Simulation summary

We ran DFT (PBE) on stishovite (SiO2) (P42/mnm) and found that its cell volume (6 atoms) is 48.27 Å³.